First-principles data

[BEEF-vdW] MnNi3 (I4/mmm) (remark: not the ground state): magnetic moment per formula unit = 4.59 μB
[r2SCAN+U] MnVO4 (C2/m): magnetic moment per formula unit = 0.00 μB
[hybrid DFT (HSE06)] ZnAl(PO4)F2 (Pna21): magnetic moment per formula unit = 0.00 μB
[DFT (r2SCAN)] Ge2MoN4 (P21/m): magnetic moment per formula unit = 0.00 μB
[DFT (r2SCAN)] BaPbRu2O6 (P4/mmm) (remark: doubtful; another spin order may be lower): magnetic moment per formula unit = 4.2 μB
[DFT (r2SCAN)] Tl2ScTa3O10 (Cm): magnetic moment per formula unit = 0.00 μB
[DFT (r2SCAN)] BaSi4O9 (P321): magnetic moment per formula unit = 0.00 μB
[DFT (r2SCAN)] TaO(AsO4) (Pnma): magnetic moment per formula unit = 0.00 μB
[hybrid DFT (HSE06)] TiW2O8 (P2/c): magnetic moment per formula unit = 0.00 μB
[r2SCAN+U] TlCeW2O8 (C2/c): magnetic moment per formula unit = 0.00 μB
[DFT (PBEsol)] Tc3Si (C2/m): magnetic moment per formula unit = 0.00 μB
[PBEsol+SOC] InGaAlVAs4 (Pm) (remark: another spin order may be lower): magnetic moment per formula unit = 2.0 μB
[r2SCAN+rVV10] Bi(N3)3 (R-3): magnetic moment per formula unit = 0.00 μB
[DFT (r2SCAN)] Co3Pt2Cu3 (P4mm): magnetic moment per formula unit = 6.57 μB
[r2SCAN+rVV10] PtAgBi2 (P-3m1): magnetic moment per formula unit = 0.00 μB
[r2SCAN+rVV10] AuSn2 (P63mc): magnetic moment per formula unit = 0.00 μB